Computed values

orthorhombic silver thiogallate, S_Ga | HSE06 (remark: further charges may be stable) | (+1/0) thermodynamic transition level above the valence band edge: 0.50 eV | (+1/0) thermodynamic transition level below the conduction band edge: 1.88 eV | (0/-1) thermodynamic transition level above the valence band edge: 1.01 eV | (0/-1) thermodynamic transition level below the conduction band edge: 1.37 eV | (-1/-3) thermodynamic transition level above the valence band edge: 2.35 eV | (-1/-3) thermodynamic transition level below the conduction band edge: 0.03 eV
orthorhombic Ag₂CdSiSe₂Te₂ in Fmm2 | HISS | calculated band-gap energy: 1.3 eV
Mg6HfO8 in Fm-3m, electrons | r²SCAN + SOC | 600 K Seebeck coefficient when doped to 1e+18 carriers per cubic centimeter: -459 μV K⁻¹ | 600 K Seebeck coefficient when doped to 1e+19 carriers per cubic centimeter: -264 μV K⁻¹ | 600 K Seebeck coefficient when doped to 1e+20 carriers per cubic centimeter: -100 μV K⁻¹
tetragonal SrCaIn₂Al₂Te₈ in P422 | HSE06 | calculated E_g^dir: 1.700 eV | directionally averaged hole effective mass (harmonic mean): 0.534 m₀
amorphous Y2O3, Yb on Y's site, mean over sites | HSE06 (remark: this method failed its lab check; a learned potential made the glass) | (0/-1) thermodynamic transition level above the valence band edge: 4.44 eV | (0/-1) thermodynamic transition level below the conduction band edge: 0.75 eV
triclinic LiO₈ in P1̄ | r²SCAN+D3(BJ) | D(E) averaged from about 0.2 eV below to about 0.2 eV above E_F: 0.296 states/eV per atom | isotropic shear modulus μ (Hill approximation): 13.16 GPa | Young's modulus (Voigt–Reuss–Hill average): 35.24 GPa | Voigt-Reuss-Hill Poisson ratio ν_VRH: 0.339
orthorhombic MgCdSe₂ in Pmc2₁, V_Se⁰ (site 1 of 2), 32-atom supercell, elemental reference states | vdW-DF2 (remark: doubtful: it includes the strain energy of another functional's geometry) | formation energy E_f: 2.1 eV
La4Y2Ge3Se3 in Cm | PET-OMAD-S (machine-learned potential) | K_0: 60 GPa
Mn4FeC2 in C2 | r²SCAN | elastic tensor component C44: 115 GPa | elastic tensor component C55: 112 GPa | elastic tensor component C66: 34.6 GPa | elastic tensor component C15: -14.7 GPa | elastic tensor component C25: -2.2 GPa | elastic tensor component C35: 3.4 GPa
rutile-type vanadium(II) fluoride | r²SCAN+U | m* of holes parallel to the (001) plane: 4.8 m₀ | hole effective mass along [001]: 11 m₀
tetragonal Nb₂WMn in P4/mmm | r²SCAN | energy width ΔE of the hyperbolic window: 0.00 eV | absorptive part ε_2 of the interband dielectric function averaged from 800 to 2500 nm: 54
tetragonal LaZrNi₂ in P4/mmm | r²SCAN | bare conduction-electron plasma energy E_p: 4.94 eV | unscreened plasma energy (minimum over polarisation directions): 3.89 eV | lowest plasmon energy: 11.51 eV | −ε′/ε″ (633 nm): 0.02 | solar absorptance of an opaque sample: 41 % | luminous transmittance of a 10 nm thick film: 27 %
LaNiO2 in P4/mmm, at 300 K | r²SCAN+U | κ_L,a: 7.3 W/(m K) | LTC along the b-axis: 7.3 W/(m K) | c-axis lattice thermal conductivity: 6.1 W/(m K)
tetragonal RbTl₂TaSe₄ in I4̄2m | r²SCAN | electron effective mass: 1.10 m₀
Sr3GeS4 in Pmmm | r²SCAN+rVV10 | distance to the convex hull: 120 meV atom⁻¹ | cohesion energy: 4.62 eV/atom | density: 3.77 g/cc
orthorhombic ZnMoTeO₆ in P2₁2₁2, N_O, Wyckoff 4c, x = 0.24, y = 0.18, z = 0.21 | r²SCAN+rVV10 with HSE06 band edges (remark: further charges may be stable) | unpaired-electron count n_unp at a net charge of +3: 2 | unpaired-electron count n_unp at a net charge of +1: 0.00 | unpaired-electron count n_unp at a net charge of 0: 1 | unpaired-electron count n_unp at a net charge of -1: 0.00
monoclinic PdPt₂Ga₂ in C2/m | r²SCAN | average Bader volume of Pd: 16.8 Å³ | average Bader volume of Pt: 20.2 Å³ | average Bader volume of Ga: 11.2 Å³
rhombohedral HgCdTeSe in R3m, Hg_Cd, growth conditions giving the lowest defect formation energy | r²SCAN+rVV10 with HSE06 band edges | ΔE_f(q = 0) with the Fermi energy at the VBM: -0.04 eV
orthorhombic vanadium in Pmma | r²SCAN (remark: has imaginary modes; without LO-TO splitting) | ω_max(Γ): 292 cm-1
Cs3BaPb2Cl9 in P-3m1 | r²SCAN+rVV10 | Ba-site V_zz: -8.57 ×10²¹ V/m² | EFG asymmetry (Ba): 0.00 | magnitude of the Ba quadrupole coupling constant: 48.9 MHz | highest pure quadrupole resonance frequency of barium: 24.4 MHz | Pb-site V_zz: 0.65 ×10²¹ V/m² | EFG asymmetry (Pb): 0.00
rhombohedral Mn₅Co₂ in R3̄m | r²SCAN | shear elastic modulus: 55 GPa
rhombohedral SrNiGe₂ in R3̄m | r²SCAN | magnitude of the Ni quadrupole coupling constant: 4.43 MHz | highest pure quadrupole resonance frequency of nickel: 2.21 MHz | Ge-site V_zz: 0.61 ×10²¹ V/m² | EFG asymmetry (Ge): 0.00 | magnitude of the Ge quadrupole coupling constant: 2.88 MHz | highest pure quadrupole resonance frequency of germanium: 0.480 MHz
monoclinic K₂InCoO₄ in Cm | r²SCAN | atomic volume: 18 A^3/atom
tetragonal ZnMnAl₄Se₈ in P4̄ | r²SCAN+rVV10 | mean Zn on-site force constant: 93 N/m | mean Mn on-site force constant: 110 N/m | mean Al on-site force constant: 174 N/m | mean Se on-site force constant: 137 N/m